{"formula": "sodium hexatitanate", "sg": "C2/m, No. 12", "xc": "HSE06", "unit cell volume (Z = 2) [Å³]": 509.0}